Simulation summary

formula, space group, method, result
Cd3ZnS2Te2, P3m1, PBEsol, cell volume V 221.7 Å³; number of formula units Z 1; volume per atom 27.71 Å³
Sc4InBiN2, P-6m2, r2SCAN, cell volume V (Z = 1) 139.5 Å³
Pt3P7, Pc, r²SCAN+rVV10, cell volume V 1293 Å³; number of atoms in the cell 80
TiVO4, C2221, r²SCANh, cell volume V 266.6 Å³; number of atoms in the cell 24
Lu4B2O9, P21/m, HSE06, cell volume V (30 atoms) 361.8 Å³
K3Mo2Cl9, P63/m, r²SCAN+U+rVV10, cell volume V 741.7 Å³; number of formula units Z 2; volume per atom 26.49 Å³
alpha-Zn2SiO4, -, PBE0, cell volume V (hexagonal axes) 1576 Å³; number of atoms in the cell 126
Re2Al, I4/mmm, PBE, cell volume V (6 atoms) 86.76 Å³
ScCuBe4, P-6m2, r2SCAN, cell volume V (Z = 1) 66.54 Å³
CsNaSnSi5As4P2, P21/m, r2SCAN, cell volume V (28 atoms) 787.1 Å³; volume per atom 28.11 Å³
HfW3O8, P3m1, r²SCAN+U, cell volume V 139.0 Å³; number of atoms in the cell 12
Sn3Ge3SeSTe4, Cm, r2SCAN, cell volume V (24 atoms) 692.7 Å³